Calculated properties

Ba2OTe in No. 63 / r2SCAN+rVV10 / unit cell volume (16 atoms) 529.9 Å³
TiRhCuSn in No. 216 / DFT-r2SCAN / unit cell volume (Z = 4) 245.4 Å³
CaMgPtIn in No. 36 / DFT-r2SCAN / unit cell volume (Z = 4) 357.9 Å³
TbMgCo4 in No. 216 / DFT-r2SCAN / unit cell volume 345.1 Å³ / number of atoms in the cell 24